Computed values

PET-OMat-S+D3(BJ) (machine-learned potential) gives InN a conventional cell volume (Z = 2) of 63.00 Å³.
PET-OMat-S (machine-learned potential) predicts that Ni₂SrF₆ (space group P3̄1m) has a conventional cell volume of 128.4 Å³ and a number of atoms in the cell of 9.
DFT-r2SCAN predicts that K2SnF6 (space group Fm-3m) has a conventional cell volume (Z = 4) of 592.5 Å³ and a volume per atom of 16.46 Å³.
r2SCAN+rVV10 predicts that Tl₂SiS₃ (space group P1̄) has a conventional cell volume (Z = 2) of 310.0 Å³.
GFN1-xTB (tight binding) gives PtCu6 (space group P-1) a conventional cell volume (7 atoms) of 100.5 Å³.
DFT-HSE06 predicts that InBa₂AsO₆ (space group Fm3̄m) has a conventional cell volume of 521.9 Å³ and a number of formula units Z of 4.
DFT-r2SCAN gives Ta₄As₃ (space group I4̄3d) a conventional cell volume of 477.7 Å³ and a number of atoms in the cell of 28.
vdW-DF-cx predicts that CaLaNi (space group Cmcm) has a conventional cell volume (12 atoms) of 331.0 Å³ and a volume per atom of 27.59 Å³.
DFT-PBE predicts that Ag4SrP2 (space group R-3m) has a conventional cell volume (hexagonal axes, Z = 3) of 426.2 Å³ and a volume per atom of 20.30 Å³.
DFT-PBEsol gives ScTiAl4 (space group F-43m) a conventional cell volume of 401.2 Å³ and a number of atoms in the cell of 24.
DFT-r2SCAN gives NaCa₄B₃O₉ (space group Ama2) a conventional cell volume (68 atoms) of 772.5 Å³.
DFT-PBE gives TaHfC₂ (space group Cm) a conventional cell volume of 283.4 Å³ and a number of formula units Z of 6.
r2SCAN+rVV10 predicts that Hf₃Te (space group I4̄) has a conventional cell volume (Z = 8) of 696.0 Å³ and a volume per atom of 21.75 Å³.
DFT-r2SCAN gives AlNaTe₂ (space group I4̄2d) a conventional cell volume (Z = 4) of 541.9 Å³.
DFT-HSE06 predicts that MgLiCsO₂ (space group C2/m) has a conventional cell volume (Z = 4) of 307.9 Å³.
r2SCAN+rVV10 predicts that C12H8CuMo3N4O11 (space group P-1) has a conventional cell volume (Z = 2) of 848.6 Å³.